* tetragonal ScTiP2 (space group I41/amd): r2SCAN+SOC volume of the conventional unit cell (Z = 4) 271.6 Å³
* orthorhombic SrNi2C2 (space group Cmmm): DFT-r2SCAN volume of the conventional unit cell (10 atoms) 156.2 Å³
* Sr2Ga3 (space group Cmcm): DFT-PBEsol volume of the conventional unit cell 541.3 Å³, number of atoms in the cell 20
* cubic Pt6AgSb (space group Fm-3m): DFT (LDA) volume of the conventional unit cell (32 atoms) 497.6 Å³